formula & symmetry & system & theory & electronic specific heat coefficient [mJ/(mol K²)] & experimental value \\
\hline
Hf3Ru2Pt & #123 & - & PBEsol+DMFT & 8.952 & - \\
niobium disulfide (NbS2) & #63 & - & PBEsol+DMFT & 7.683 & NbS2 (2H, P63/mmc): Sommerfeld coefficient = 18 mJ/(mol K²) (approximate value) \\
TiTe & P-6m2 & on the lattice of ZrTe & PBEsol+DMFT & 1.620 & - \\
LaCoGeN & P4/nmm & (100) surface, 7.6 Å film & PBEsol+DMFT & 8.196 & - \\
hexagonal dicobalt germanide (Co2Ge) & #194 & - & PBEsol+DMFT & 13.590 & - \\
D022 VNi3 & - & - & PBEsol+DMFT & 7.548 & - \\
RuFeZn4 & Pmmm & - & PBEsol+DMFT & 50.538 & - \\
ZrTi2WC4 & #12 & - & PBEsol+DMFT & 5.920 & - \\
Zr2MoAg & #123 & - & PBEsol+DMFT & 8.832 & - \\
C15b MgYNi4 & - & - & PBEsol+DMFT & 14.304 & - \\
Ti3RhCo2 & #123 & - & PBEsol+DMFT & 25.392 & - \\
LaRu2SiAs & I4mm & (100) surface, 8.4 Å film & PBEsol+DMFT & 4.885 & - \\